First-principles data

F6 Mn1 Nb1 in Fm-3m, cubic | r²SCAN+U | net magnetic moment 0.00 μB/formula unit
Cs1 I2 In1 in R-3m, rhombohedral | r²SCAN+rVV10 | net magnetic moment 0.00 μB/formula unit
Ca3 O8 V2 in Fddd, orthorhombic | r²SCAN | net magnetic moment 0.00 μB/formula unit
PdCuAu3 in C2/m | r²SCAN | net magnetic moment 0.00 μB/formula unit